K2PbSnAs2 [P3m1] by PBEsol -> hole mass (harmonic mean over directions) 0.340 m_e, shear modulus (Hill average) 15.22 GPa, Young's modulus (Hill average) 38.07 GPa, elastic constant C11 52.07 GPa, elastic constant C12 17.17 GPa